r²SCAN run on MgZnS2 [P3m1], (11-20) surface, ending in MgZnS2 over MgZnS2 finished: surface energy = 0.5 J/m²
HSE12 run on hexagonal MoTe₂ [P-6m2, no. 187], isolated sheet, number of layers: 1 finished: mean electron mass = 0.43 electron masses
r2SCAN+rVV10 with HSE06 band edges run on tetragonal Sr₄As₂O [I4/mmm, no. 139], oxygen vacancy (remark: further charges may be stable) finished: emission width at 300 K (hole capture at charge 0) = 0.28 eV
r²SCAN run on Ba2Al3Si2 [C2/m] finished: nearest neighbours (Al–Si) = 2.51 Å, nearest neighbours (Al–Al) = 2.57 Å, nearest neighbours (Ba–Si) = 3.40 Å
evGW0@r2SCAN run on monoclinic Ge₂H₁₂B₂N₂ [P2₁/c, no. 14] finished: computed band gap = 6.8 eV
r²SCAN run on hexagonal TaNbInC [P-6m2, no. 187] finished: resistivity from phonons at 300 K (in the basal plane) = 18.98 μΩ cm, resistivity from phonons at 300 K (along c) = 43.91 μΩ cm, electron-phonon coupling constant λ = 0.394, electrons' mean free path at 300 K = 6.714 nm
r2SCAN+U run on NiAlW2O8 [P1] finished: hole mass (along [01−1]) = 7.0 m_e, hole mass (along a) = 23 m_e
HSE06 run on orthorhombic ordered Mg₀.₇₅Cd₀.₂₅O [Cmmm, no. 65] finished: computed band gap = 3.8 eV
HSE03 run on Mg3Pd4Al2 [P-3m1] finished: density of states within about 0.2 eV of the Fermi level = 0.315 states/eV per atom
r2SCAN+SOC run on triclinic C₁₀H₂₂MnN₄O₁₆P₄ [P-1, no. 2] finished: spin magnetisation = 0.11 T
r²SCAN run on hexagonal Gd₃Mg₃TlIn₂ [P-62m, no. 189] finished: mean Bader charge (Gd) = 1.34 e, mean Bader charge (Mg) = 1.34 e, mean Bader charge (Tl) = -2.94 e, mean Bader charge (In) = -2.55 e
HSE06 run on orthorhombic LiIn(CN₂)₂ [Pbcn, no. 60] finished: computed least direct gap = 4.25 eV, computed band gap with spin-orbit coupling = 4.25 eV
r²SCAN run on YHf2P3 [Immm] finished: plasma frequency = 5.55 eV, rms Fermi velocity = 8.57 ×10⁵ m/s, resistivity times mean free path = 14.0 ×10⁻¹⁶ Ω m², lowest plasma frequency = 5.14 eV, highest plasma frequency = 5.88 eV, resistivity times mean free path along best axis = 12.4 ×10⁻¹⁶ Ω m²
HSE06+SOC run on rhombohedral MgSc₂HfS₆ [R3, no. 146], hole carriers finished: Seebeck coefficient at 300 K (doping 1e+18 per cm³) = 459 μV/K, Seebeck coefficient at 300 K (doping 1e+19 per cm³) = 271 μV/K, Seebeck coefficient at 300 K (doping 1e+20 per cm³) = 129 μV/K, Seebeck coefficient at 300 K (doping 1e+21 per cm³) = 56 μV/K
PBEsol run on trigonal TaMoFe₄ [P-3m1, no. 164] (remark: doubtful) finished: volume = 12 Å³ per atom
PBEsol run on hexagonal BaHg₅(0001) surface [P6/mmm, no. 191] finished: work function = 3.8 eV